According to r²SCAN, AlReSi [#63] has a unit-cell volume of 161.2 Å³ and a number of atoms in the cell of 12.
At the r2SCAN-L level, Al4P3N [R3m] shows a cell volume (hexagonal axes, Z = 3) of 423.9 Å³.
According to r²SCAN, AsIn2P [#216] has a volume of the conventional unit cell of 1734 Å³ and a number of formula units Z of 16.
According to r²SCAN, GaLuO3 [#148] has a cell volume (hexagonal axes) of 345.3 Å³ and a number of atoms in the cell of 30.